First-principles data

compound  symmetry  case  functional  result
Mo1 Zn4 Zr1  F$\bar{4}$3m  +0.5% equibiaxial strain in (111)  PET-OMat-S (machine-learned potential)  min. optical phonon freq. at Γ (imag. as negative) 78.94 cm-1
MgSc$_2$S$_4$ (100) (Fd$\bar{3}$m) with a Cs$_2$TeBr$_6$ (100) (Fm$\bar{3}$m) overlayer  -  -  r2SCAN+rVV10  work of separation W$_{sep}$ 0.79 J m-2; minimum atom–atom distance between film and substrate 2.53 Å; interface dipole -2.23 eV
C$_{12}$H$_{14}$N$_4$  P$\bar{1}$  -  r2SCAN+rVV10  shear modulus G 10.3 GPa; E-modulus 26.4 GPa; ν 0.28; D$_{calc}$ 1.51 g/cm^3; K 16.6 GPa; universal elastic anisotropy (A$_U$) 6.4
ZrNi2Si2  I4/mmm  at 10 GPa  r2SCAN meta-GGA  min. optical phonon freq. at Γ (imag. as negative) 188.7 cm-1